the Sr-Bi compound Sr4Bi3 (I-43d, #220) was studied in r2SCAN+rVV10, where its elastic constant C11 equals 66.0 GPa, its elastic constant C12 equals 16.6 GPa and its elastic constant C44 equals 12.4 GPa.